DFT results

monoclinic Co2MnO5(OH) (#8) by the RPA on the volume (on r2SCAN's orbitals) → volume in the random-phase approximation 8.42 Å^3/atom